First-principles data

Formula  Symmetry  Case  Method  Remark  Result
Nb (110)/1L-GeSe contact  -  -  r2SCAN+rVV10  the sheet didn't stay whole  unrelaxed W_sep 4.19 J/m^2; height of the monolayer above the substrate surface 2.03 Å; contact work function 4.71 eV; VL shift on addition of the two-dimensional layer 0.0397 eV
V2O5  C2/m  -  r2SCAN+U+rVV10  -  magnetic moment per atom 0.00 μB/atom
Zr₃TaN₂  Cmcm  -  DFT-r2SCAN  -  σ_abs/V for a small spherical nanoparticle in water at λ = 400–700 nm 15 μm²/μm³; σ_abs/V for a small spherical nanoparticle in water at λ = 700–1350 nm 7.3 μm²/μm³
SrFeIrO6  P312  (11-22) surface  DFT-r2SCAN  -  valence band maximum below the vacuum level 5.79 eV
Ca2B2O5  P212121  -  DFT-r2SCAN  -  ω_max 1481 cm-1; highest long-wavelength LO phonon frequency ωLO 1481 cm-1; mean phonon frequency 524 cm-1; Debye temperature from the mean phonon frequency 1005 K; largest gap in the vibrational density of states (VDOS) 176 cm-1; zero-point energy correction 97.5 meV/atom
TiAl₂  P6₂22  cell parameters taken from TiSi₂  PET-MAD-S 1.6 (machine-learned potential)  -  lowest zone-centre optic mode frequency (negative when imaginary) -144.2 cm-1
Sr6Zn5Al  Cmmm  -  DFT-r2SCAN  -  CIELAB lightness L* 83; CIELAB a* (+ red, − green) -1; b* -1; metric chroma C*ab 1
Mg2VRh3  Cmmm  -  DFT-r2SCAN  -  V–Rh nearest-neighbor distance 2.55 Å; Mg–Rh nearest-neighbor distance 2.61 Å